| formula | space group | theory | result |
|---|---|---|---|
| Rh4Ni3V2 | C2/m | r2SCAN | mean Bader charge on vanadium atoms 1.25 e; mean Bader charge on nickel atoms -0.08 e; mean Bader charge on rhodium atoms -0.56 e |
| platinum(001) in contact with tellurium dioxide (101) | - | r²SCAN+rVV10 with HSE06 band edges | n-type Schottky barrier 2.12 eV |
| VCa2N3 | C2/c | r2SCAN | zz component of the V electric-field-gradient tensor in its principal axis system 3.52 ×10²¹ V/m²; EFG asymmetry parameter η at the V site 0.93; absolute value of the nuclear quadrupole coupling constant of vanadium 4.43 MHz; highest V NQR frequency 0.859 MHz |
| Al3InB2P6 | P1 | r2SCAN | unit-cell parameter a 3.656 Å; b-axis length 6.183 Å; c lattice constant 9.783 Å |